monoclinic AgMn2Se4 (P2/m, #10) was studied in r2SCAN meta-GGA, where its distance to the convex hull equals 21 meV atom⁻¹, its cohesion energy equals 3.35 eV/atom, its electronic density of states at the Fermi level N(EF) equals 0.31 per eV per atom, its bare electronic specific heat coefficient γ equals 5.11 mJ/(mol K²) and its mass per unit volume equals 5.81 g/cc. Within r2SCAN meta-GGA, Sc4AgP (F-43m) is found to have a distance to the convex hull of 22 meV atom⁻¹, a cohesion energy of 4.40 eV/atom, an electronic density of states at the Fermi level N(EF) of 0.87 per eV per atom, a bare electronic specific heat coefficient γ of 12.30 mJ/(mol K²) and a mass per unit volume of 4.32 g/cc. Within r2SCAN meta-GGA, orthorhombic La2Ir (Pnma, #62) is found to have a distance to the convex hull of 5 meV atom⁻¹, a cohesion energy of 5.67 eV/atom, an electronic density of states at the Fermi level N(EF) of 0.83 per eV per atom, a bare electronic specific heat coefficient γ of 5.88 mJ/(mol K²), a mass per unit volume of 9.19 g/cc and an energy of formation including the spin-orbit interaction of -0.663 eV/atom. Within r2SCAN meta-GGA, orthorhombic Ni2VS4 (Imma, #74) is found to have a distance to the convex hull of 19 meV atom⁻¹, a cohesion energy of 4.42 eV/atom, an electronic density of states at the Fermi level N(EF) of 0.30 per eV per atom, a bare electronic specific heat coefficient γ of 5.04 mJ/(mol K²) and a mass per unit volume of 4.41 g/cc. Within r2SCAN meta-GGA, Ca2ScMn6Si6 (I4/mmm) is found to have a distance to the convex hull of 31 meV atom⁻¹, a cohesion energy of 4.20 eV/atom, an electronic density of states at the Fermi level N(EF) of 0.54 per eV per atom, a bare electronic specific heat coefficient γ of 19.2 mJ/(mol K²) and a mass per unit volume of 4.11 g/cc. Within r2SCAN meta-GGA, tetragonal Nb2MoAu (P4/mmm, #123) is found to have a distance to the convex hull of 75 meV atom⁻¹, a cohesion energy of 5.57 eV/atom, an electronic density of states at the Fermi level N(EF) of 0.88 per eV per atom, a bare electronic specific heat coefficient γ of 8.32 mJ/(mol K²), a mass per unit volume of 11.53 g/cc and an energy of formation including the spin-orbit interaction of -0.116 eV/atom. tetragonal ordered Hf0.25Ti0.75Mn (P4/mmm, #123) was studied in r2SCAN meta-GGA, where its distance to the convex hull equals 55 meV atom⁻¹, its cohesion energy equals 4.24 eV/atom, its electronic density of states at the Fermi level N(EF) equals 1.22 per eV per atom, its bare electronic specific heat coefficient γ equals 5.78 mJ/(mol K²), its mass per unit volume equals 7.23 g/cc and its energy of formation including the spin-orbit interaction equals -0.083 eV/atom. Within r2SCAN meta-GGA, hexagonal Hf10Ga3Sb3 (P-62m, #189) is found to have a distance to the convex hull of 34 meV atom⁻¹, a cohesion energy of 5.54 eV/atom, an electronic density of states at the Fermi level N(EF) of 0.44 per eV per atom, a bare electronic specific heat coefficient γ of 16.5 mJ/(mol K²), a mass per unit volume of 11.97 g/cc and an energy of formation including the spin-orbit interaction of -0.553 eV/atom. tetragonal La2Pt3Al4Si (P-4m2, #115) was studied in r2SCAN meta-GGA, where its distance to the convex hull equals 74 meV atom⁻¹, its cohesion energy equals 5.44 eV/atom, its electronic density of states at the Fermi level N(EF) equals 0.54 per eV per atom, its bare electronic specific heat coefficient γ equals 12.8 mJ/(mol K²), its mass per unit volume equals 8.51 g/cc and its energy of formation including the spin-orbit interaction equals -1.042 eV/atom. monoclinic Y2PtAg (P2_1/m, #11) was studied in r2SCAN meta-GGA, where its distance to the convex hull equals 0.0 meV atom⁻¹, its cohesion energy equals 5.05 eV/atom, its electronic density of states at the Fermi level N(EF) equals 0.59 per eV per atom, its bare electronic specific heat coefficient γ equals 5.56 mJ/(mol K²), its mass per unit volume equals 8.59 g/cc and its energy of formation including the spin-orbit interaction equals -0.842 eV/atom. trigonal Cu2TaF8 (P-3m1, #164) was studied in r²SCAN+U, where its distance to the convex hull equals 141 meV atom⁻¹, its electronic density of states at the Fermi level N(EF) equals 0.14 per eV per atom, its bare electronic specific heat coefficient γ equals 3.7 mJ/(mol K²), its mass per unit volume equals 5.26 g/cc and its energy of formation including the spin-orbit interaction equals -2.544 eV/atom. Sr2Mg3InSn4 (P-4m2) was studied in r2SCAN meta-GGA, where its distance to the convex hull equals 46 meV atom⁻¹, its cohesion energy equals 2.86 eV/atom, its electronic density of states at the Fermi level N(EF) equals 0.18 per eV per atom, its bare electronic specific heat coefficient γ equals 4.2 mJ/(mol K²), its mass per unit volume equals 4.87 g/cc and its energy of formation including the spin-orbit interaction equals -0.440 eV/atom. Within r2SCAN meta-GGA, monoclinic Co7Pt3 (C2/m, #12) is found to have a distance to the convex hull of 41 meV atom⁻¹, a cohesion energy of 5.09 eV/atom, an electronic density of states at the Fermi level N(EF) of 0.70 per eV per atom, a bare electronic specific heat coefficient γ of 16.4 mJ/(mol K²), a mass per unit volume of 13.32 g/cc and an energy of formation including the spin-orbit interaction of -0.075 eV/atom. tetragonal MgHf4Ir5 (P4/mmm, #123) was studied in r2SCAN meta-GGA, where its distance to the convex hull equals 75 meV atom⁻¹, its cohesion energy equals 7.20 eV/atom, its electronic density of states at the Fermi level N(EF) equals 0.50 per eV per atom, its bare electronic specific heat coefficient γ equals 11.8 mJ/(mol K²), its mass per unit volume equals 16.61 g/cc and its energy of formation including the spin-orbit interaction equals -0.915 eV/atom. Within r2SCAN meta-GGA, rhombohedral Sc4Pd2Ga (R-3m, #166) is found to have a distance to the convex hull of 102 meV atom⁻¹, a cohesion energy of 4.54 eV/atom, an electronic density of states at the Fermi level N(EF) of 0.86 per eV per atom, a bare electronic specific heat coefficient γ of 14.21 mJ/(mol K²) and a mass per unit volume of 5.51 g/cc. Within r2SCAN meta-GGA, tetragonal Ca2YMg (P4mm, #99) is found to have a distance to the convex hull of 54 meV atom⁻¹, a cohesion energy of 2.50 eV/atom, an electronic density of states at the Fermi level N(EF) of 0.88 per eV per atom, a bare electronic specific heat coefficient γ of 8.32 mJ/(mol K²) and a mass per unit volume of 2.30 g/cc. tetragonal CaYB12 (P4/mmm, #123) was studied in r2SCAN meta-GGA, where its distance to the convex hull equals 0.0 meV atom⁻¹, its cohesion energy equals 6.23 eV/atom, its electronic density of states at the Fermi level N(EF) equals 0.07 per eV per atom, its bare electronic specific heat coefficient γ equals 2.4 mJ/(mol K²) and its mass per unit volume equals 3.10 g/cc. AgGeTe4 (P21/m) was studied in r²SCAN+rVV10, where its distance to the convex hull equals 85 meV atom⁻¹, its cohesion energy equals 2.83 eV/atom, its electronic density of states at the Fermi level N(EF) equals 0.45 per eV per atom, its bare electronic specific heat coefficient γ equals 6.30 mJ/(mol K²), its mass per unit volume equals 6.41 g/cc and its energy of formation including the spin-orbit interaction equals 0.042 eV/atom. Within r2SCAN meta-GGA, monoclinic Mn3Pd7 (C2/m, #12) is found to have a distance to the convex hull of 8 meV atom⁻¹, a cohesion energy of 4.25 eV/atom, an electronic density of states at the Fermi level N(EF) of 0.51 per eV per atom, a bare electronic specific heat coefficient γ of 12.1 mJ/(mol K²) and a mass per unit volume of 10.17 g/cc. Within r2SCAN meta-GGA, Au3GeP7 (P21/m) is found to have a distance to the convex hull of 23 meV atom⁻¹, a cohesion energy of 3.55 eV/atom, an electronic density of states at the Fermi level N(EF) of 0.07 per eV per atom, a bare electronic specific heat coefficient γ of 1.9 mJ/(mol K²), a mass per unit volume of 7.14 g/cc and an energy of formation including the spin-orbit interaction of -0.115 eV/atom. hexagonal LaZnSi (P-6m2, #187) was studied in r2SCAN meta-GGA, where its distance to the convex hull equals 0.0 meV atom⁻¹, its cohesion energy equals 4.08 eV/atom, its electronic density of states at the Fermi level N(EF) equals 0.61 per eV per atom, its bare electronic specific heat coefficient γ equals 4.29 mJ/(mol K²) and its mass per unit volume equals 5.69 g/cc. Within r2SCAN meta-GGA, Ru2CrSb (Fm-3m) is found to have a distance to the convex hull of 4 meV atom⁻¹, a cohesion energy of 4.76 eV/atom, an electronic density of states at the Fermi level N(EF) of 0.77 per eV per atom, a bare electronic specific heat coefficient γ of 7.24 mJ/(mol K²), a mass per unit volume of 10.44 g/cc and an energy of formation including the spin-orbit interaction of -0.097 eV/atom. monoclinic Sr8InGa2 (C2/m, #12) was studied in r2SCAN meta-GGA, where its distance to the convex hull equals 14 meV atom⁻¹, its cohesion energy equals 2.34 eV/atom, its electronic density of states at the Fermi level N(EF) equals 0.32 per eV per atom, its bare electronic specific heat coefficient γ equals 8.4 mJ/(mol K²) and its mass per unit volume equals 3.66 g/cc. Within r2SCAN meta-GGA, Mg8Pt4B (Fd-3m) is found to have a distance to the convex hull of 0.0 meV atom⁻¹, a cohesion energy of 3.98 eV/atom, an electronic density of states at the Fermi level N(EF) of 0.20 per eV per atom, a bare electronic specific heat coefficient γ of 6.2 mJ/(mol K²), a mass per unit volume of 7.14 g/cc and an energy of formation including the spin-orbit interaction of -0.682 eV/atom.